DFT results

* Hf5TaSi4 (P4/m): r2SCAN cell volume (Z = 1) 175.1 Å³
* PtNb₃Ta₂ (Cmmm): r2SCAN+rVV10 unit cell volume (Z = 2) 207.3 Å³
* Zr₃HfBr₈ (R3m): r2SCAN+D3(BJ) unit-cell volume (hexagonal axes) 888.7 Å³, number of formula units Z 3
* RuBi₃I₂ (C2/m): r2SCAN+rVV10 volume of the unit cell (24 atoms) 774.7 Å³
* GaAl₅In₆P₁₀As₂ (P1): PBE cell volume (Z = 1) 573.2 Å³, volume per atom 23.88 Å³
* yttrium sesquioxide (Y₂O₃) (Pbcn): r2SCAN conventional cell volume (Z = 4) 281.8 Å³
* Ga2TeSe2 (I41md): r2SCAN+rVV10 unit cell volume 565.4 Å³, number of atoms in the cell 20
* Ta5CN4 (R-3m): PBEsol unit cell volume (hexagonal axes) 318.6 Å³, number of formula units Z 3
* AsS₂ (P3̄m1): rev-vdW-DF2 volume of the unit cell (Z = 1) 59.90 Å³
* Ga₇Sc₂₃Pt₂O₄₈ (P1): HSE06 volume of the conventional unit cell 916.0 Å³, number of formula units Z 1, volume per atom 11.45 Å³
* CoHf3Te6 (R-3): r2SCAN cell volume V (hexagonal axes) 813.0 Å³, number of atoms in the cell 30
* PtNbTa₂S₈ (Pmm2): HSE06+D3(BJ) conventional cell volume 217.9 Å³, number of atoms in the cell 12
* dibismuth tetroxide (BiO₂) (P3̄m1): PBE volume of the unit cell 60.69 Å³, number of atoms in the cell 3
* AuNb₂ (P4/nmm): rev-vdW-DF2 unit cell volume (Z = 2) 106.3 Å³, volume per atom 17.72 Å³
* PdNi₄Y (F4̄3m): r2SCAN volume of the unit cell (24 atoms) 325.7 Å³
* chalcopyrite silver aluminium diselenide: HSE06 unit-cell volume 396.8 Å³, number of atoms in the cell 16, volume per atom 24.80 Å³
* LaPtGaSi (Cmcm): PET-OMat-S (machine-learned potential) volume of the unit cell 333.7 Å³, number of atoms in the cell 16
* Al₂Cu₅Au (I4/mmm): MACE-MPA-0 (machine-learned potential) volume of the unit cell (Z = 2) 213.2 Å³
* ZrNbC (P-3m1): r2SCAN-L unit cell volume 187.2 Å³, number of formula units Z 4
* CdBe₂Zr₂ (Cmmm): r2SCAN volume of the conventional unit cell (Z = 2) 168.0 Å³, volume per atom 16.80 Å³
* Al₄OsLa (Pmma): PBEsol unit cell volume (12 atoms) 228.5 Å³
* AuPt₂Mo (P4/mmm): LDA unit cell volume 60.99 Å³, number of formula units Z 1, volume per atom 15.25 Å³
* Al₂PdAg (Fm3̄m): PBE unit cell volume (16 atoms) 246.3 Å³
* Na₃BN₂ (P2₁/c): r2SCAN+rVV10 unit cell volume 322.6 Å³, number of formula units Z 4